DFT results

half-Heusler RuZrTe by r2SCAN+rVV10 -> net magnetic moment per formula unit 0.00 μB